First-principles data

CaF6NiZn (P42nm); r²SCAN+U; Curie Weiss temperature: -1.8 K
B4BaMn3O12 (R32); HSE06; calculated gap of one spin: 4.85 eV
CuO3Zn2 (C2/c); r2SCAN; formation energy: -1.21 eV per atom
non-crystalline O-Te (33.3 at.% Te, balance O), vanadium replacing Te, arithmetic mean over sites; HSE06 (remark: this method failed its lab check; a learned potential made the glass; only 2 of 6 sites gave a value); effective correlation energy U (charge -1): 0.90 eV